Simulation summary

| Crystal | Symmetry | Theory | Formation energy relative to the convex hull [meV atom⁻¹] | Cohesion energy [eV atom⁻¹] | Mass density [g/cc] |
|---|---|---|---|---|---|
| CdSe$_{6}$Br$_{2}$ | C2/m | r2SCAN+rVV10 | 41 | 2.59 | 4.98 |